Calculated properties

formula, space group, functional, result
rhombohedral SrOsCl₆, R-3m, r²SCAN+rVV10, nearest-neighbour Os–Cl distance 2.32 Å; nearest-neighbour Sr–Cl distance 3.17 Å
monoclinic AcPuO₅H, C2/c, r2SCAN, nearest-neighbour O–H distance 1.21 Å; nearest-neighbour Pu–O distance 1.94 Å; nearest-neighbour Ac–O distance 2.44 Å